r²SCAN+rVV10 gives Cs8As2Se in Immm, orthorhombic a per-atom electron population of the occupied Cs(5p) states of 5.9, a cesium 5p band centre (filled states only, valence band top at zero) of -10.10 eV, a per-atom electron population of the occupied As(4s) states of 1.8, an arsenic 4s band centre (filled states only, valence band top at zero) of -8.29 eV, a per-atom electron population of the occupied As(4p) states of 4.8 and an arsenic 4p band centre (filled states only, valence band top at zero) of -0.35 eV.

DFT (r2SCAN) gives SrPtIn in Pnma, orthorhombic a Sr root mean square displacement (1D RMSD) at 298 K of 0.100 Å, a Pt root mean square displacement (1D RMSD) at 298 K of 0.099 Å and an In root mean square displacement (1D RMSD) at 298 K of 0.096 Å.

DFT (r2SCAN) predicts that LaAu3B in Pm-3m, cubic has a mass per unit volume of 12.83 g/cm^3, an avg. NN distance r_NN of 2.478 Å, a cell length a of 4.576 Å and an Au-site bond length averaged over the 2 nearest neighbours of 2.288 Å.

DFT (r2SCAN) predicts that Cr3Ir5 in Amm2 has a Curie point temperature of 1060 K, a magnetic transition temperature (MFA) of 1400 K, an asymptotic Curie temperature of -838 K and a bandwidth of the spin-wave dispersion of 483 meV.

DFT (r2SCAN) gives the crystalline Zr3Cd/amorphous Al2O3 interface (remark: a learned potential made the glass; this method failed its lab check) an EWF of 3.537 eV.

r²SCAN+rVV10 gives Na3Sc3NpSe8 in R-3m, rhombohedral an electron effective mass in the ab plane of 3.0 m0.

DFT (r2SCAN) predicts that BaY6Si3B6O24F2 in P3m1, trigonal has a Raman shift of the strongest line of 435 cm^-1, an area percentage of the strongest Raman peak of 11, a scattering efficiency of the strongest Raman line of 12 ×10⁻⁹ per cm per sr, a differential Raman cross section per unit volume summed over all lines of 110 ×10⁻⁹ per cm per sr and a Tr(ε_∞)/3 of 3.19.

As measured, MnBe2 (P63/mmc) has a density of 4.494 g/cm³ (X-ray density). DFT (r2SCAN) predicts that MnBe2 in P6_3/mmc, hexagonal has a shear elastic modulus of 154 GPa, a Young's modulus E of 309 GPa, a ν of 0.00, a mass per unit volume of 4.32 g/cm^3, a B of 104 GPa and a universal anisotropy index A^U of 0.00.

hybrid DFT (HSE06) predicts that Ti3ReCo2 in P4/mmm (remark: without LO-TO splitting) has a highest optical phonon frequency at Γ of 345 cm^-1.

DFT (r2SCAN) predicts that PdAg2Zn4 in P2/m, monoclinic has a real part of the dielectric function at 633 nm of -17 and an ε_2 at 633 nm of 12.

DFT (r2SCAN) predicts that VCrCoIr in Pmmm, orthorhombic has a C_abs/V of a small sphere in water (400–700 nm) of 8.5 μm²/μm³ and a C_abs/V of a small sphere in water (700–1350 nm) of 2.9 μm²/μm³.

Measurements on B4C (R-3m) find a band gap of 2.1 eV (rhombohedral, 298 K, listed as direct). G₀W₀@r²SCAN gives rhombohedral B4C in R-3m (on the r2SCAN structure) a theoretical energy gap of 2.64 eV.

r²SCAN shifted to the HSE06 gap gives Na4SnO4 in P-1, triclinic a static index of refraction (electronic only) of 1.66, a high-frequency dielectric constant of 2.76, a refractive index at 589 nm of 1.70, a long-wavelength refractive-index anisotropy of 0.036, a birefringence Δn at 589 nm of 0.040 and an Abbe value of 21.

r²SCAN+U gives RbBaUBr6 in P-31c, trigonal a shortest U–Br distance of 2.93 Å, a shortest Ba–Br distance of 3.23 Å and a shortest Rb–Br distance of 3.47 Å.

PET-OMat-S (machine-learned potential) gives CoPt3Al12 in P4/mmm, tetragonal an E_f of -0.42 eV atom⁻¹.

r²SCAN with HSE06 band edges gives a chlorine-on-sulfur substitution in IrSbS in Pbca, orthorhombic (remark: further charges may be stable) a transition level ε(0/+) measured from the VBM of 1.92 eV and a transition level ε(0/+) measured down from the CBM of 0.17 eV.

DFT (r2SCAN) gives Sc2Ti2O7 in C2/m, monoclinic a bulk elastic modulus of 147 GPa.

r²SCAN+rVV10 gives SrAg2NpBr8 in P-1, triclinic a DOS effective mass m_d* of the conduction band of 7.7 m0, a N_c at 300 K of 5.4e+20 cm⁻³, a separation between the lowest conduction band and the next one of the same spin of 0.02 eV, an energy distance to the bottom of the conduction band of opposite spin of 0.67 eV, a valence-band hole effective mass of 3.5 m0 and a valence-band density-of-states effective mass of 5.2 m0.

DFT (r2SCAN) predicts that L10 MnPd in P4/mmm (at 600 K) (remark: metallic, and in good metals electrons carry most of the heat; by PBEsol, their part is 61 W/(m K) at 300 K; the lattice part leaves out scattering by electrons, so may be too high) has a single-grain lattice thermal conductivity κ_l (a axis, 100 nm grain) of 5.3 W m-1 K-1, an intragrain lattice thermal conductivity along b for a grain size of 100 nm of 5.3 W m-1 K-1 and a κ_L ∥ c (within one 100 nm grain) of 4.2 W m-1 K-1.

r²SCAN+rVV10 predicts that Rb3LuP2 in Ibam has a DOS effective mass m_d* of the conduction band of 0.39 m0, a N_c at 300 K of 6.1e+18 cm⁻³, an energy difference between the first and second conduction bands of 0.77 eV, a valence-band hole effective mass of 0.93 m0, a valence-band density-of-states effective mass of 1.2 m0 and a N_v at 300 K of 3.5e+19 cm⁻³.

DFT (r2SCAN) predicts that LaAu2O4 in C2/c, monoclinic (300 K) has a single-grain lattice thermal conductivity κ_l (a axis, 100 nm grain) of 5.2 W m-1 K-1, an intragrain lattice thermal conductivity along b for a grain size of 100 nm of 5.3 W m-1 K-1 and a κ_L ∥ c (within one 100 nm grain) of 5.1 W m-1 K-1.

r²SCAN+rVV10 predicts that Ti3STe5 in P3m1, trigonal (keeping the Hf3STe5 lattice) has a lowest optical phonon frequency at Γ (imaginary shown as negative) of 15.03 cm^-1.

r²SCAN+rVV10 gives Ca2SnS4 in Pnma, orthorhombic a Ca root mean square displacement (1D RMSD) at 298 K of 0.117 Å, a Sn root mean square displacement (1D RMSD) at 298 K of 0.105 Å and a S root mean square displacement (1D RMSD) at 298 K of 0.116 Å.

DFT (r2SCAN) gives Hf4CP2N in P-3m1, trigonal an imaginary part of the dielectric constant due to interband transitions at 0.5 eV of 28, an imaginary part of the dielectric constant due to interband transitions at 0.75 eV of 12, an imaginary part of the dielectric constant due to interband transitions at 1 eV of 18, an imaginary part of the dielectric constant due to interband transitions at 1.25 eV of 23, an imaginary part of the dielectric constant due to interband transitions at 1.5 eV of 23 and an imaginary part of the dielectric constant due to interband transitions at 2 eV of 18.